DFT results

With r2SCAN, for the best-conducting or the mean polarisation, we obtain for PtSr2As2 in Immm a photon energy at which transitions between bands give an ε2 of 1 for the best-conducting or the mean polarisation of 0.99 eV.